Computed values

Calculations on PtS (P42/m) (at 300 K) with DFT-r2SCAN yield a 50% quantile of the κ_L-weighted phonon frequency distribution for a 100 nm grain size of 88 1/cm and a 90% quantile of the κ_L-weighted phonon frequency distribution for a 100 nm grain size of 139 1/cm.
Calculations on ZnRaAsF (P4/nmm, no. 129) (at 300 K) with DFT-r2SCAN yield a 50% quantile of the κ_L-weighted phonon frequency distribution for a 100 nm grain size of 55 1/cm and a 90% quantile of the κ_L-weighted phonon frequency distribution for a 100 nm grain size of 189 1/cm.
Calculations on zinc disulfate (P-1, no. 2) (at 300 K) with DFT-r2SCAN yield a 50% quantile of the κ_L-weighted phonon frequency distribution for a 100 nm grain size of 54 1/cm.
With r²SCAN+U, we obtain for SrLaMnTaO6 (Pc) (at 300 K) a 50% quantile of the κ_L-weighted phonon frequency distribution for a 100 nm grain size of 61 1/cm and a 90% quantile of the κ_L-weighted phonon frequency distribution for a 100 nm grain size of 208 1/cm.
With DFT-r2SCAN, we obtain for IrSnSe (P21/c, no. 14) (at 600 K) a 50% quantile of the κ_L-weighted phonon frequency distribution for a 100 nm grain size of 70 1/cm and a 90% quantile of the κ_L-weighted phonon frequency distribution for a 100 nm grain size of 125 1/cm.
Calculations on Ru2Rb3Cl9 (P63/mmc, no. 194) (at 300 K) with r²SCAN+rVV10 yield a 50% quantile of the κ_L-weighted phonon frequency distribution for a 100 nm grain size of 32 1/cm and a 90% quantile of the κ_L-weighted phonon frequency distribution for a 100 nm grain size of 73 1/cm.
With r²SCAN+rVV10, we obtain for SnPt2S6 (C2/m, no. 12) (at 300 K) a 50% quantile of the κ_L-weighted phonon frequency distribution for a 100 nm grain size of 88 1/cm and a 90% quantile of the κ_L-weighted phonon frequency distribution for a 100 nm grain size of 142 1/cm.
Calculations on manganese orthotellurate (R-3, no. 148) (at 300 K) with r²SCAN+U yield a 50% quantile of the κ_L-weighted phonon frequency distribution for a 100 nm grain size of 67 1/cm and a 90% quantile of the κ_L-weighted phonon frequency distribution for a 100 nm grain size of 169 1/cm.
Calculations on AlCuGeSe4 (I-4, no. 82) (at 600 K) with DFT-r2SCAN yield a 50% quantile of the κ_L-weighted phonon frequency distribution for a 100 nm grain size of 45 1/cm and a 90% quantile of the κ_L-weighted phonon frequency distribution for a 100 nm grain size of 72 1/cm.
With DFT-r2SCAN, we obtain for RhYBa3O6 (R-3c, no. 167) (at 600 K) a 50% quantile of the κ_L-weighted phonon frequency distribution for a 100 nm grain size of 71 1/cm and a 90% quantile of the κ_L-weighted phonon frequency distribution for a 100 nm grain size of 235 1/cm.
With DFT-r2SCAN, we obtain for TiMnNa2S4 (P2/m, no. 10) (at 300 K) a 50% quantile of the κ_L-weighted phonon frequency distribution for a 100 nm grain size of 79 1/cm and a 90% quantile of the κ_L-weighted phonon frequency distribution for a 100 nm grain size of 196 1/cm.
Calculations on chalcopyrite zinc germanium nitride (at 300 K) with DFT-r2SCAN yield a 50% quantile of the κ_L-weighted phonon frequency distribution for a 100 nm grain size of 115 1/cm and a 90% quantile of the κ_L-weighted phonon frequency distribution for a 100 nm grain size of 231 1/cm.
With DFT-r2SCAN, we obtain for Pd(SeO3)2 (P21/c) (at 600 K) a 50% quantile of the κ_L-weighted phonon frequency distribution for a 100 nm grain size of 65 1/cm and a 90% quantile of the κ_L-weighted phonon frequency distribution for a 100 nm grain size of 184 1/cm.
With DFT-r2SCAN, we obtain for Rh2CaO4 (Pnma, no. 62) (at 600 K) a 50% quantile of the κ_L-weighted phonon frequency distribution for a 100 nm grain size of 110 1/cm and a 90% quantile of the κ_L-weighted phonon frequency distribution for a 100 nm grain size of 277 1/cm.
With DFT-r2SCAN, we obtain for Al2K2Sb2O7 (P-3m1, no. 164) (at 300 K) a 50% quantile of the κ_L-weighted phonon frequency distribution for a 100 nm grain size of 64 1/cm.
With r²SCAN+rVV10, we obtain for Eu4OBr6 (P63mc, no. 186) (at 300 K) a 50% quantile of the κ_L-weighted phonon frequency distribution for a 100 nm grain size of 26 1/cm and a 90% quantile of the κ_L-weighted phonon frequency distribution for a 100 nm grain size of 104 1/cm.
With DFT-r2SCAN, we obtain for BiPdSbO6 (P-31c) (at 300 K) a 50% quantile of the κ_L-weighted phonon frequency distribution for a 100 nm grain size of 78 1/cm and a 90% quantile of the κ_L-weighted phonon frequency distribution for a 100 nm grain size of 261 1/cm.
With DFT-r2SCAN, we obtain for vanadium(III) sulfide (P-1, no. 2) (at 300 K) a 50% quantile of the κ_L-weighted phonon frequency distribution for a 100 nm grain size of 63 1/cm and a 90% quantile of the κ_L-weighted phonon frequency distribution for a 100 nm grain size of 193 1/cm.
Calculations on BaP (Pbca, no. 61) (at 300 K) with r²SCAN+rVV10 yield a 50% quantile of the κ_L-weighted phonon frequency distribution for a 100 nm grain size of 45 1/cm and a 90% quantile of the κ_L-weighted phonon frequency distribution for a 100 nm grain size of 85 1/cm.
With r²SCAN+U+rVV10, we obtain for Mn3Cs4Cl10 (I4/mmm, no. 139) (at 300 K) a 50% quantile of the κ_L-weighted phonon frequency distribution for a 100 nm grain size of 45 1/cm and a 90% quantile of the κ_L-weighted phonon frequency distribution for a 100 nm grain size of 171 1/cm.
With DFT-r2SCAN, we obtain for pyrochlore Tc2Dy2O7 (at 300 K) a 50% quantile of the κ_L-weighted phonon frequency distribution for a 100 nm grain size of 65 1/cm and a 90% quantile of the κ_L-weighted phonon frequency distribution for a 100 nm grain size of 240 1/cm.
With DFT-r2SCAN, we obtain for MnZn3Se4 (I-42m, no. 121) (at 600 K) a 50% quantile of the κ_L-weighted phonon frequency distribution for a 100 nm grain size of 52 1/cm and a 90% quantile of the κ_L-weighted phonon frequency distribution for a 100 nm grain size of 117 1/cm.
Calculations on AlCoFeTi (F-43m, no. 216) (at 600 K) with DFT-r2SCAN yield a 50% quantile of the κ_L-weighted phonon frequency distribution for a 100 nm grain size of 201 1/cm and a 90% quantile of the κ_L-weighted phonon frequency distribution for a 100 nm grain size of 292 1/cm.
Calculations on LiUO5B (P21/c, no. 14) (at 300 K) with DFT-r2SCAN yield a 50% quantile of the κ_L-weighted phonon frequency distribution for a 100 nm grain size of 53 1/cm and a 90% quantile of the κ_L-weighted phonon frequency distribution for a 100 nm grain size of 191 1/cm.